Simulation summary

At the r²SCAN, quasi-harmonic to first order level, ScPtAl in Pnma shows a mean linear thermal expansion coefficient at room temperature from r2SCAN of 9.6 ppm/K, a mean linear CTE (300–1000 K, r2SCAN) of 10.3 ppm/K, a r2SCAN-calculated mean Grüneisen constant at room temperature of 1.71, a thermal pressure coefficient αK_T at room temperature calculated with r²SCAN of 3.78 MPa/K, a coefficient of thermal expansion αa in the a direction at room temperature calculated with r2SCAN of 16.8 ppm/K and an axial thermal expansivity along b at room temperature from r²SCAN of 2.1 ppm/K.
According to r²SCAN, quasi-harmonic to first order, Ta4N5 in I4/m has a mean linear thermal expansion coefficient at room temperature from r2SCAN of 5.6 ppm/K, a mean linear CTE (300–1000 K, r2SCAN) of 6.7 ppm/K, a r2SCAN-calculated mean Grüneisen constant at room temperature of 1.82 and a thermal pressure coefficient αK_T at room temperature calculated with r²SCAN of 5.07 MPa/K.
According to r²SCAN, quasi-harmonic to first order, Al7Cu16Tm6 in Fm-3m has a mean linear thermal expansion coefficient at room temperature from r2SCAN of 13.3 ppm/K, a mean linear CTE (300–1000 K, r2SCAN) of 13.9 ppm/K, a r2SCAN-calculated mean Grüneisen constant at room temperature of 1.69 and a thermal pressure coefficient αK_T at room temperature calculated with r²SCAN of 4.28 MPa/K.
At the r²SCAN, quasi-harmonic to first order level, V2Li6O7 in P-1 shows a mean linear thermal expansion coefficient at room temperature from r2SCAN of 16.6 ppm/K, a mean linear CTE (300–1000 K, r2SCAN) of 19.6 ppm/K, a r2SCAN-calculated mean Grüneisen constant at room temperature of 1.53 and a thermal pressure coefficient αK_T at room temperature calculated with r²SCAN of 5.13 MPa/K.
At the r²SCAN+rVV10, quasi-harmonic to first order level, Bi4Na9K2Rb in P4/mmm shows a mean linear thermal expansion coefficient at room temperature from r2SCAN of 41.9 ppm/K, a r2SCAN-calculated mean Grüneisen constant at room temperature of 1.79 and a thermal pressure coefficient αK_T at room temperature calculated with r²SCAN of 2.43 MPa/K.